When FrAlPo2 (space group No. 15) is calculated with r²SCAN+rVV10 shifted to the HSE06 gap, the RI (long-wavelength limit) is 2.47, the ε_inf is 6.10, the optical constant n at 589 nm is 2.74, the static electronic birefringence is 0.165, the double refraction for 589 nm light is 0.194 and the lowest photon energy with direct absorption coefficient α_dir ≥ 1 μm⁻¹ is 2.47 eV.
When HfPd2Zn (space group No. 139) is calculated with r²SCAN (remark: metallic, and in good metals electrons carry most of the heat), the bulk modulus divided by modulus of rigidity is 3.08, the longitudinal acoustic velocity is 4.48 km/s, the shear sound velocity is 2.13 km/s, the v_m is 2.40 km/s, the Debye temperature T_D is 285 K and the κ_L,min is 0.77 W/mK.
We ran r²SCAN with spin–orbit coupling on electrons in Ru2As3P (space group Pm) (remark: The undoped crystal's own electrons and holes change the coefficient by 10 μV/K or more up to 10¹⁹ per cm³ at 600 K and up to 10²⁰ at 900 K, and the second set's often at heavier doping and lower temperature too. Those values, of which some even have their sign reversed, hang on the gap, and on giving electrons and holes the same relaxation time. r2SCAN usually makes a gap too narrow. HSE06 gives these bands a gap of 0.84 eV) and found that its S (900 K, doping 1e+18 cm⁻³) is 12 uV/K, its S (900 K, doping 1e+19 cm⁻³) is -154 uV/K, its S (900 K, doping 1e+20 cm⁻³) is -289 uV/K and its S (900 K, doping 1e+21 cm⁻³) is -139 uV/K.
When VAu4 (110) (space group No. 87) is calculated with r²SCAN, the surface energy γ is 1.2 J/m2.
We ran HSE06 on TiIrGe (space group No. 187) (remark: doubtful: it includes the strain energy of another functional's geometry) and found that its formation energy is -0.8 eV atom⁻¹.
When Zr4ON (space group No. 15) is calculated with r²SCAN, the ρλ along the worst axis is 24.4 ×10⁻¹⁶ Ω m².
When AsO2 (space group No. 7) is calculated with r²SCAN+rVV10, the mean atoms-in-molecules (AIM) charge on As is 2.39 e and the mean atoms-in-molecules (AIM) charge on O is -1.19 e.
We ran r²SCAN+rVV10 on Nb3SeI4Cl3 (space group P3m1) and found that its electric field gradient V_zz at Nb is -8.84 ×10²¹ V/m², its electric field gradient asymmetry η at the niobium nucleus is 0.06, its size of the Nb NMR quadrupolar coupling C_Q is 68.4 MHz, its frequency of the uppermost Nb NQR line is 11.4 MHz, its electric field gradient V_zz at Se is -3.96 ×10²¹ V/m² and its electric field gradient asymmetry η at the selenium nucleus is 0.00.
We ran N12-SX on dry ice (CO2) and found that its theoretical band gap is 8.8 eV.
When HgIn2Se4 (space group I-4) is calculated with r²SCAN+rVV10, the bulk modulus K is 34 GPa.
When La5In4Ga (space group No. 123) is calculated with r²SCAN, the La 5d PDOS at E_F (states/eV/La atom) is 0.56, the La 4f PDOS at E_F (states/eV/La atom) is 0.057, the In 5s PDOS at E_F (states/eV/In atom) is 0.033, the In 5p PDOS at E_F (states/eV/In atom) is 0.21, the Ga 4s PDOS at E_F (states/eV/Ga atom) is 0.034 and the Ga 4p PDOS at E_F (states/eV/Ga atom) is 0.21.
When holes in HfTi2O6 (space group C2/m) is calculated with HSE06 with spin–orbit coupling, the S (600 K, doping 1e+18 cm⁻³) is 815 uV/K, the S (600 K, doping 1e+19 cm⁻³) is 617 uV/K, the S (600 K, doping 1e+20 cm⁻³) is 421 uV/K and the S (600 K, doping 1e+21 cm⁻³) is 239 uV/K.
We ran r²SCAN on Sc2Ni4Zn3 (space group Cmce) and found that its electric field gradient V_zz at Sc is 2.56 ×10²¹ V/m², its electric field gradient asymmetry η at the scandium nucleus is 0.09, its size of the Sc NMR quadrupolar coupling C_Q is 13.6 MHz and its frequency of the uppermost Sc NQR line is 2.91 MHz.
We ran GFN1-xTB (tight binding) on GeSi7 (space group No. 115) and found that its cell volume per atom is 22 Å³/atom.
When La4Ga2O9 cuspidine (011) (terminated by 2 O (out of 3 O) over O, O, 2 Ga, 2 La, O (out of 3 O) and O) is calculated with r²SCAN, the surface energy γ is 1.1 J/m2.
We ran PBE0 on Ta on the Hf site neighboring Y on the Hf site in ferroelectric orthorhombic HfO2 (remark: some electrons of Ta_Hf–Y_Hf(-5) may be the host's own; Ta_Hf–Y_Hf(-5) may not be converged; some electrons of Ta_Hf–Y_Hf(-6) may be the host's own; Ta_Hf–Y_Hf(-6) may not be converged) and found that its trap level E_t − E_v (−5/−6) is 6.09 eV.
We ran r²SCAN with HSE06 band edges on N on the O site in HfGeO4 (space group No. 88) (remark: further charges may be stable) and found that its 0–0 transition energy for electron capture starting from charge state 0 is 3.85 eV, its E_rel (e⁻ capture at q = 0) is 1.25 eV, its avg. phonon energy (e⁻ capture at q = 0) is 53 meV, its lower limit on the Huang–Rhys factor for electron capture by a center of charge 0 is 23.8 and its emission peak energy for radiative electron capture in charge state 0 is 2.60 eV.
In the lab, unstrained ZnO (wurtzite, P63mc) shows an electron mass of 0.28 m_e (isotropic). We ran r²SCAN+D3(BJ) on ZnO (space group No. 156) ((0001)-plane biaxial strain: +1.2%) and found that its CBM effective mass is 0.18 mₑ.
When Ca4Zn2N2BiSb (space group P4/mmm) is calculated with TM, the formation energy is -0.7 eV atom⁻¹.
We ran r²SCAN+DMFT at 600 K with a fixed double counting on Ti3Ta3Mn6Ge5Si (space group No. 189) (double counting: fixed, bands: r2scan, kelvin: 600) and found that its proportion of states on the magnetic ions at the poorer edge of the DMFT band gap, defined as 0 if the gap is absent or set by a broad band is 0.00 %.
When CaGa2P2 (11-20) (space group No. 194) (slab: large) is calculated with the study of adsorption in HSE06 (starting from r²SCAN+rVV10's structures) (remark: at this coverage), the HSE06-calculated hydrogen adsorption energy ΔE_H is -0.28 eV.
When glassy Hf0.62Zr0.38O0.858N0.761 is calculated with r²SCAN+rVV10 (remark: a learned potential made the glass), the vibrational specific heat (harmonic, T = 100 K) is 0.122 kJ/(kg K), the vibrational specific heat (harmonic, T = 150 K) is 0.182 kJ/(kg K), the vibrational specific heat (harmonic, T = 200 K) is 0.229 kJ/(kg K), the vibrational specific heat (harmonic, T = 250 K) is 0.265 kJ/(kg K), the vibrational specific heat (harmonic, T = 300 K) is 0.291 kJ/(kg K) and the vibrational specific heat (harmonic, T = 400 K) is 0.325 kJ/(kg K).
We ran r²SCAN+U on Sr3CaMnO6 (space group No. 167) and found that its size of the Ca NMR quadrupolar coupling C_Q is 7.04 MHz, its frequency of the uppermost Ca NQR line is 1.51 MHz, its electric field gradient V_zz at Mn is -0.33 ×10²¹ V/m², its electric field gradient asymmetry η at the manganese nucleus is 0.00, its size of the Mn NMR quadrupolar coupling C_Q is 2.67 MHz and its frequency of the uppermost Mn NQR line is 0.801 MHz.
When La4Zr3O12 (space group No. 2) is calculated with r²SCAN, the O a-axis RMS displacement at 298 K is 0.081 angstrom, the RMS atomic displacement (O, b axis, 298 K) is 0.082 angstrom and the rms displacement of O along c at 298 K is 0.089 angstrom.
We ran r²SCAN+rVV10 on CmH2I (space group No. 166) and found that its CBM effective mass is 3.70 mₑ.
When Na2CdUCl8 (space group P2/m) is calculated with r²SCAN+U, the fully spin-polarised energy range at the top of the valence band is 0.87 eV and the opposite-spin conduction band edge above the CBM is 0.93 eV.
We ran r²SCAN on CaMg2Sn2 (space group No. 139) and found that its absorptive part of the interband relative permittivity at 3 eV is 19 and its absorptive part of the interband relative permittivity at 5 eV is 5.5.
When BeSiAsP (space group No. 24) is calculated with HSE06 with spin–orbit coupling, the electrical conductivity per relaxation time σ/τ of the undoped material at 900 K is 0.00066 ×10¹⁸ per Ω m s.
We ran r²SCAN+rVV10 on AlSb (space group No. 136) and found that its mean Al on-site force constant is 129 N/m and its mean Sb on-site force constant is 143 N/m.
We ran r²SCAN+D3(BJ) on a two-dimensional crystal of InGa5Se5S (space group No. 8) (2L) and found that its energy of cleavage is 0.3 J/m2.
When n-type conduction in CdZnS2 (space group No. 26) is calculated with HSE06 with spin–orbit coupling, the S (900 K, doping 1e+18 cm⁻³) is -426 uV/K, the S (900 K, doping 1e+19 cm⁻³) is -234 uV/K and the S (900 K, doping 1e+20 cm⁻³) is -84 uV/K.
When Gd2GeI2 (space group No. 164) (T/K = 300) is calculated with r²SCAN+rVV10, the median speed of heat-carrying phonons along the highest-κ direction is 1.4 km/s and the median phonon scattering time for heat-carrying modes in the direction of best heat conduction is 23 ps.